Simulation summary

At the r2SCAN+rVV10 level, glassy AlSiBON (21.6 at.% Al, 15.9 at.% Si, 3.3 at.% B, 39 at.% O and 20.1 at.% N) (remark: a learned potential made the glass) shows a harmonic heat capacity (100 K) of 0.216 J/(g K), a harmonic heat capacity (150 K) of 0.381 J/(g K), a harmonic heat capacity (200 K) of 0.529 J/(g K), a harmonic heat capacity (250 K) of 0.653 J/(g K), a harmonic heat capacity (300 K) of 0.756 J/(g K) and a harmonic heat capacity (400 K) of 0.907 J/(g K).